First-principles data

| crystal | space group | method | result |
|---|---|---|---|
| tetragonal thallium indium ditelluride | - | PET-OMat-S (machine-learned potential) | conventional cell volume (16 atoms) 558.4 Å³ |
| Hg$_{2}$Cd$_{5}$SeTe$_{6}$ | Imm2 | PBE | conventional cell volume (Z = 2) 991.0 Å³ |
| SnAg$_{2}$SrS$_{3}$Se | P2 | PBEsol | conventional cell volume (16 atoms) 380.5 Å³ |
| GaInCu$_{2}$O$_{4}$ | P$\bar{3}$m1 | MACE-MPA-0 (machine-learned potential) | conventional cell volume 103.6 Å³; number of formula units Z 1 |
| PdLaSi | I4$_{1}$md | PBEsol | conventional cell volume 260.2 Å³; number of atoms in the cell 12 |
| Mo$_{3}$V$_{8}$Nb | P3m1 | r²SCAN | conventional cell volume (12 atoms) 172.7 Å³ |
| HfAgSn | P63mc | r2SCAN+SOC | conventional cell volume (6 atoms) 121.4 Å³ |
| cesium hexafluorogermanate | Fm$\bar{3}$m | LDA | conventional cell volume 648.8 Å³; number of atoms in the cell 36 |
| Ga$_{8}$CrTi$_{15}$ | P$\bar{6}$m2 | r²SCAN | conventional cell volume 383.5 Å³; number of atoms in the cell 24 |
| Ba3Pb2S7 | P21/c | r2SCAN+rVV10 | conventional cell volume (Z = 4) 1411 Å³ |
| ScYSi | I4/mmm | r²SCAN | conventional cell volume 275.2 Å³; number of atoms in the cell 12 |
| alpha-Cu2P2O7 | C2/c | r2SCAN+rVV10 | conventional cell volume (44 atoms) 482.2 Å³ |
| cadmium oxide | Fm$\bar{3}$m | PBEsol | conventional cell volume (8 atoms) 104.0 Å³ |
| Hg$_{3}$PbTeSe$_{3}$ | Cm | PET-OMat-S (machine-learned potential) | conventional cell volume 546.6 Å³; number of formula units Z 2 |
| ordered W$_{0.5}$Mo$_{0.5}$Se$_{2}$ | Ama2 | r2SCAN+rVV10 | conventional cell volume (120 atoms) 2588 Å³; volume per atom 21.57 Å³ |
| GaNiHf$_{4}$N$_{2}$ | P$\bar{6}$m2 | PET-OMat-S (machine-learned potential) | conventional cell volume 119.8 Å³; number of atoms in the cell 8 |
| VCu$_{2}$O$_{5}$ | P$\bar{1}$ | r²SCAN | conventional cell volume 352.0 Å³; number of formula units Z 4 |
| ordered Mg$_{0.5}$Zn$_{0.5}$O | Cm | MACE-MPA-0 (machine-learned potential) | conventional cell volume (32 atoms) 392.2 Å³; volume per atom 12.26 Å³ |
| Ni$_{2}$SbAsO$_{6}$ | Cmcm | PBE+U | conventional cell volume 524.8 Å³; number of atoms in the cell 40 |
| VBe$_{3}$O$_{4}$ | Pm$\bar{3}$m | PBEsol | conventional cell volume 58.23 Å³; number of atoms in the cell 8 |
| ZnLa$_{3}$ | Immm | r²SCAN | conventional cell volume (Z = 2) 257.0 Å³ |
| Zn$_{2}$HgBeMg$_{2}$Te$_{3}$S$_{3}$ | P1 | optPBE-vdW | conventional cell volume 309.5 Å³; number of atoms in the cell 12; volume per atom 25.79 Å³ |
| Ge$_{5}$C$_{3}$ | P$\bar{4}$3m | PW91 | conventional cell volume 120.9 Å³; number of atoms in the cell 8 |
| MgPb4SSe4 | R3m | PBEsol | conventional cell volume (hexagonal axes, 30 atoms) 1016 Å³ |
| Co$_{2}$SrBaO$_{6}$ | P$\bar{6}$m2 | PBEsol | conventional cell volume (10 atoms) 123.0 Å³ |
| AlCu | P4/mmm | AM05 | conventional cell volume (2 atoms) 26.05 Å³; volume per atom 13.02 Å³ |
| GaAlSb2 | P-4m2 | PBE | conventional cell volume 120.5 Å³; number of formula units Z 1 |
| Ni$_{2}$CdP$_{2}$O$_{8}$ | Fddd | PBE+U | conventional cell volume 1262 Å³; number of atoms in the cell 104 |
| Ta$_{3}$Te$_{2}$S$_{4}$ | P3m1 | r2SCAN+rVV10 | conventional cell volume 200.9 Å³; number of formula units Z 1 |
| MgSb2O4 | I4/mmm | r2SCAN+rVV10 | conventional cell volume (Z = 2) 195.9 Å³; volume per atom 13.99 Å³ |
| ordered Cd$_{0.5}$Hg$_{0.5}$Se | P3m1 | PET-OMat-S (machine-learned potential) | conventional cell volume 121.5 Å³; number of atoms in the cell 4; volume per atom 30.38 Å³ |
| cubic barium zirconate | - | PBEsol | conventional cell volume (5 atoms) 73.16 Å³ |